First-principles data

| Compound | Symmetry | Functional | Density of states within about 0.2 eV of the Fermi level [states/eV per atom] | Mean Fermi velocity [10⁵ m/s] | Drude plasma energy (mean over directions) [eV] | Resistivity times mean free path, ρλ (mean over directions) [10⁻¹⁶ Ω m²] |
|---|---|---|---|---|---|---|
| B2 MgAg | Pm-3m | r2SCAN | 0.269 | 13.25 | 8.612 | 9.263 |